First-principles data

AgInSn [F-43m] by PET-OMat-S (machine-learned potential) → conventional cell volume (12 atoms) 303.6 Å³
Cu3Sr [R-3m] by HSE06 hybrid DFT → conventional cell volume (hexagonal axes) 248.2 Å³, number of formula units Z 3
HgMg3O4 [Pmn21] by r2SCAN meta-GGA → conventional cell volume (16 atoms) 209.1 Å³
V2C (divanadium carbide) [P-31m] by SOGGA11 → conventional cell volume 102.5 Å³, number of formula units Z 3
RuNi3Si8 [C2/m] by DFT (PBE) → conventional cell volume 331.5 Å³, number of formula units Z 2, volume per atom 13.81 Å³
BaCa3Pd [Pm-3m] by TPSS → conventional cell volume 194.3 Å³, number of formula units Z 1
Rh2ThAs [P21/c] by r²SCAN+rVV10 → conventional cell volume (16 atoms) 301.8 Å³
SnH6C2P2O6 [P63] by r²SCAN+rVV10 → conventional cell volume (34 atoms) 418.2 Å³, volume per atom 12.30 Å³
HfSi [Cmmm] by DFT (PBE) → conventional cell volume (4 atoms) 70.66 Å³
NaCsSe [P4/nmm] by r2SCAN meta-GGA → conventional cell volume 202.3 Å³, number of formula units Z 2
Ta2Nb3N5 [C2/m] by DFT (PBEsol) → conventional cell volume (20 atoms) 210.3 Å³
SiGe [Pmma] by PW91 → conventional cell volume 88.44 Å³, number of formula units Z 2